Compound  Space group  Theory  Remark  Magnetic moment per formula unit [μB]
CClY  P2₁/c  r2SCAN+rVV10  -  0.00
BrCs₂I₅Pa  I4mm  r2SCAN+rVV10  -  0.00
DyNi₂Pb  Fm3̄m  PBEsol+SOC  another spin order may be lower  4.87
S₄SnTl₄  P4̄2₁c  r2SCAN+rVV10  -  0.00